T′-samarium cuprate (I4/mmm) by DFT-r2SCAN -> conduction-band effective mass 0.83 m0
SrO2 (Pnma), +0.5% biaxial strain in the (010) plane by HLE17 (remark: doubtful: the k-points may have missed a band edge, or a crossing of bands) -> conduction-band effective mass 1.41 m0
CsK3Se2 (Pmc21) by r2SCAN+rVV10 -> conduction-band effective mass 0.31 m0
Ba2ZnCoO2Te2 (P3m1) by r2SCAN+rVV10 -> conduction-band effective mass 5.10 m0
UTiF6 (Immm) by r2SCAN+U -> conduction-band effective mass 3.30 m0
NaPtRhO4 (Imma) by DFT-r2SCAN -> conduction-band effective mass 1.30 m0
AlRhO3 (P63/mmc) by DFT-r2SCAN -> conduction-band effective mass 1.50 m0
NbPtGa (F-43m) by SCAN -> conduction-band effective mass 0.17 m0
silicon tetrafluoride (C2/c), +2% biaxial (001) strain at constant perpendicular cell length by rVV10 -> conduction-band effective mass 0.63 m0
Cs2RuCl4F2 (I4/mmm) by r2SCAN+rVV10 -> conduction-band effective mass 28.00 m0
CaAgAuSiTe3Se (P1) by DFT-HSE06 -> conduction-band effective mass 0.46 m0
MgNiF4 (Cmmm) by r2SCAN+U -> conduction-band effective mass 27.00 m0
KAl(SeO4)2 (P-3) by DFT-r2SCAN -> conduction-band effective mass 0.64 m0
Ir2SbAsS2 (P21), +6.75% [100]/[010] shear strain by DFT-PBEsol (remark: doubtful) -> conduction-band effective mass 0.42 m0
TlCo2CrCl8 (R-3) by r2SCAN+U+rVV10 -> conduction-band effective mass 4.20 m0
BaHoCo4O7 (Cmc21) by r2SCAN+U -> conduction-band effective mass 16.00 m0
C16H12Se2 (P21/c) by mBEEF (remark: doubtful: the result may have an error that comes from the set-up or the analysis) -> conduction-band effective mass 7.90 m0
CaCuTi(PO4)3 (R3c) by DFT-r2SCAN -> conduction-band effective mass 8.70 m0
Sr3AsClBr2 (P4/mmm) by DFT-PBEsol -> conduction-band effective mass 0.37 m0
Ba3U2P2O5 (I4/mmm) by DFT-r2SCAN -> conduction-band effective mass 3.00 m0
RbTmZnTe3 (Cmcm) by r2SCAN+rVV10 -> conduction-band effective mass 0.47 m0
N2H3I3 (P21/m) by r2SCAN+rVV10 -> conduction-band effective mass 0.66 m0
InAlPAs (P3m1) by LDA+SOC -> conduction-band effective mass 0.07 m0
C13H13N3O2 (P21) by r2SCAN+rVV10 -> conduction-band effective mass 3.00 m0